| crystal | space group | theory | lowest optical phonon at the zone centre (negative if imaginary) [cm⁻¹] |
|---|---|---|---|
| Ag3Au8 | C2/m, #12 | DFT-PBEsol | 41.65 |